{"compound": "Al3 Ti6 V1", "space_group": "P21/m, No. 11", "method": "r2SCAN meta-GGA", "volume of the conventional unit cell (Z = 2) [Å³]": 327.8}
{"compound": "C1 N3 Ti3 V1", "space_group": "R3m, No. 160", "method": "r2SCAN meta-GGA", "volume of the conventional unit cell (hexagonal axes, 24 atoms) [Å³]": 225.0}
{"compound": "Ge1 Ir1 Si3 V3", "space_group": "R3, No. 146", "method": "r²SCAN+rVV10", "volume of the unit cell (hexagonal axes) [Å³]": 318.7, "number of atoms in the cell": 24}
{"compound": "Cu3 Rh1 Ti4", "space_group": "P4mm, No. 99", "method": "r2SCAN meta-GGA", "unit cell volume (8 atoms) [Å³]": 114.9, "volume per atom [Å³]": 14.36}
{"compound": "Al3 In1 P2 Sb2", "space_group": "Cm, No. 8", "method": "DFT-LDA", "unit cell volume [Å³]": 401.1, "number of formula units Z": 2}
{"compound": "La1 Th2", "space_group": "P-3m1, No. 164", "method": "r²SCAN+rVV10", "unit cell volume [Å³]": 96.66, "number of atoms in the cell": 3}
{"compound": "Al1 Ga2 P3", "space_group": "P3m1, No. 156", "method": "DFT-LDA", "unit cell volume [Å³]": 237.8, "number of atoms in the cell": 12}
{"compound": "O6 Sn1 Sr1 Zr2", "space_group": "P4/mmm, No. 123", "method": "DFT (PBEsol)", "unit-cell volume (10 atoms) [Å³]": 141.1}
{"compound": "Mg1 S8 Sc6", "space_group": "Fm-3m, No. 225", "method": "r2SCAN meta-GGA", "unit cell volume [Å³]": 1121, "number of atoms in the cell": 60}
{"compound": "Au2 Pd1 Ti1", "space_group": "Pmmn, No. 59", "method": "r2SCAN meta-GGA", "unit cell volume [Å³]": 129.2, "number of atoms in the cell": 8}
{"compound": "Co1 Ge3 Hf3", "space_group": "C2/m, No. 12", "method": "r2SCAN meta-GGA", "cell volume V [Å³]": 471.8, "number of formula units Z": 4, "volume per atom [Å³]": 16.85}
{"compound": "Ba2 Nb1 O6 Ti1", "space_group": "P4/mmm, No. 123", "method": "DFT (PBEsol)", "unit cell volume (Z = 1) [Å³]": 131.1}
{"compound": "K2 Lu1 S4 Sc1", "space_group": "R-3m, No. 166", "method": "HSE06 hybrid DFT", "conventional cell volume (hexagonal axes, Z = 3) [Å³]": 575.5}
{"compound": "Au1 Ba2 In1 O5", "space_group": "P4/mmm, No. 123", "method": "r²SCAN+rVV10", "cell volume (9 atoms) [Å³]": 141.0, "volume per atom [Å³]": 15.67}
{"compound": "Tl4Ta2S11", "space_group": "P-1", "method": "MS2", "unit cell volume [Å³]": 899.0, "number of atoms in the cell": 34}
{"compound": "Ga1 O6 Sc3", "space_group": "R3, No. 146", "method": "CHGNet 0.3.0 (machine-learned potential)", "unit-cell volume (hexagonal axes) [Å³]": 367.0, "number of formula units Z": 3}